First-principles data

orthorhombic Pt2RhAl (Cmmm) | DFT-r2SCAN | plasma frequency: 6.09 eV | rms Fermi velocity: 5.60 ×10⁵ m/s | resistivity times mean free path: 7.82 ×10⁻¹⁶ Ω m² | lowest plasma frequency: 5.25 eV | highest plasma frequency: 7.13 eV | resistivity times mean free path along best axis: 5.82 ×10⁻¹⁶ Ω m²
monoclinic Pb2HgSn3Se6 (C2/m), -2% [010] uniaxial strain | DFT-PBEsol (remark: without LO-TO splitting) | top optical phonon: 149 cm⁻¹
Sr3CaCu (P21/m) | DFT-r2SCAN | nearest neighbours (Cu–Cu): 2.48 Å | nearest neighbours (Sr–Cu): 3.05 Å | nearest neighbours (Sr–Ca): 3.88 Å
Y4RuIr (C2/c), neutral Ru vacancy, 24-atom cell, from the pure elements | DFT (LDA) (remark: doubtful: it includes the strain energy of another functional's geometry) | defect formation energy: 1.94 eV